Simulation summary

HSE06 gives NbMoGe2Si2 in Amm2, orthorhombic a frequency of the lowest Γ-point optical mode (negative values denote imaginary frequencies) of 150.1 1/cm.